Simulation summary

Crystal & Space group & System & Functional & Result & measured \\
\hline
Al4TiO8 & C2/m & - & r2SCAN & single-axis rms displacement u_rms (Al, 298 K) 0.059 Å; single-axis rms displacement u_rms (Ti, 298 K) 0.066 Å; single-axis rms displacement u_rms (O, 298 K) 0.067 Å & - \\
Cu2MgMn3O8 & P4332, #212 & - & r2SCAN+U & magnetization 0.74 T & CuMg0.5Mn1.5O4 (alloy, spinel, Fd-3m): saturation moment per atom 0.399 μB (4.2 K, treated at 900 C in O2, furnace cooled) \\
Heusler TmAu2In & Fm-3m, #225 & (100) facet, outermost layer TmIn, subsurface 2 Au & r2SCAN & workfunction 3.6 eV & - \\
Cs2MoOF5 & I4mm & -2.4% biaxial strain in the (001) plane & PBEsol0 & min. optical phonon freq. at Γ (imag. as negative) 43.27 cm^-1 & - \\
FrLa2AgS4 & Cmcm, #63 & - & r2SCAN+rVV10 & m*_DOS (electrons) 1.1 m_0; electron effective density of states (Nc) at 300 K 2.9e+19 per cm³; spacing of the two lowest CBs 0.00 eV; effective mass (holes) 1.8 m_0; effective hole mass for density of states calculations 2.7 m_0; effective density of states for holes at T = 300 K 1.1e+20 per cm³ & - \\
Te2P2Se & R-3m, #166 & - & HSE06+D3 & calculated direct band gap 0.773 eV & - \\
Cs2NpSnS4 & P2/m, #10 & - & r2SCAN+rVV10 & minimum Np–S interatomic distance 2.67 Å; minimum Sn–S interatomic distance 2.89 Å; minimum Cs–S interatomic distance 3.41 Å & - \\
CaAgCl4 & I41md, #109 & - & HSE06 & calculated electronic band gap 1.3 eV & - \\